Calculated properties

HfTi6Sn4 in No. 166
functional: r²SCAN
density of states at the Fermi energy including spin-orbit interaction: 0.60 per eV per atom

Ti2WRu in No. 123
functional: r²SCAN
density of states at the Fermi energy including spin-orbit interaction: 0.71 per eV per atom
binding energy per atom relative to free atoms (SOC included): 6.12 eV atom⁻¹

NaAg2Np3S8 in R3m
functional: r2SCAN+rVV10
density of states at the Fermi energy including spin-orbit interaction: 0.22 per eV per atom

Y4ScTe5 in No. 139
functional: r2SCAN+rVV10
density of states at the Fermi energy including spin-orbit interaction: 0.46 per eV per atom